Computed values

* AlBe<sub>3</sub>AsTe<sub>3</sub> in No. 31: HSEsol magnetic moment 0.00 μ_B/atom
* Ga2MnY6 in P-62m, No. 189: r²SCAN magnetic moment 0.04 μ_B/atom
* ZnEr<sub>3</sub>N in No. 62: r²SCAN (remark: 4f moments left out) magnetic moment 0.00 μ_B/atom
* Rb<sub>3</sub>CaP<sub>2</sub>O<sub>8</sub> in No. 12: r²SCAN magnetic moment 0.07 μ_B/atom
* RuCa<sub>4</sub>O<sub>6</sub> in No. 167: r²SCAN magnetic moment 0.00 μ_B/atom
* Li3Mn4O8 in P43212: r2SCAN+U magnetic moment 0.00 μ_B/atom
* RuTiSr<sub>4</sub>O<sub>8</sub> in No. 65: r²SCAN magnetic moment 0.00 μ_B/atom
* Mn<sub>5</sub>Hf in No. 216: r²SCAN magnetic moment 0.00 μ_B/atom
* CrOHF in No. 19: r2SCAN+U magnetic moment 0.00 μ_B/atom
* Rb2CeBiSe4 in P2/m: r2SCAN+rVV10 magnetic moment 0.00 μ_B/atom
* WNb<sub>5</sub>Li<sub>5</sub>O<sub>18</sub> in No. 1: r2SCANh magnetic moment 0.00 μ_B/atom
* Pb<sub>3</sub>V<sub>2</sub>NbMg<sub>6</sub> in No. 12, at the lattice parameters of Mg<sub>6</sub>Ti<sub>2</sub>NbPb<sub>3</sub>: HSE magnetic moment 0.31 μ_B/atom
* Th<sub>4</sub>SiBi<sub>3</sub> in No. 13: r2SCAN+rVV10 magnetic moment 0.00 μ_B/atom
* Zn<sub>4</sub>V<sub>3</sub> in No. 176: r²SCAN magnetic moment 0.00 μ_B/atom
* InAgPdCo in No. 47, +4.5% shear deformation between [001] and [010]: v2-sregTM magnetic moment 0.40 μ_B/atom
* ZnVSrF<sub>6</sub> in No. 149, (11-20) surface plane, d<sub>slab</sub> = 10.8 Å: GGA-PBEsol magnetic moment 0.33 μ_B/atom
* GeWTe<sub>3</sub> in No. 2: r2SCAN+rVV10 magnetic moment 0.00 μ_B/atom
* Ag4CuCl8 in C2/m: r2SCAN+rVV10 magnetic moment 0.00 μ_B/atom
* NiFeB<sub>2</sub>O<sub>6</sub> in No. 148: r2SCAN+U magnetic moment 0.60 μ_B/atom
* SnBeTe<sub>2</sub> in No. 122: HSE06+D3 magnetic moment 0.00 μ_B/atom
* Al<sub>2</sub>ZnSiO<sub>6</sub> in No. 39: r²SCAN magnetic moment 0.00 μ_B/atom
* CoSr<sub>2</sub>SbO<sub>6</sub> in No. 12: r2SCAN+U magnetic moment 0.00 μ_B/atom
* Al<sub>2</sub>Mg in No. 141: r²SCAN magnetic moment 0.00 μ_B/atom
* AgSbS2 in Pnma: r²SCAN magnetic moment 0.00 μ_B/atom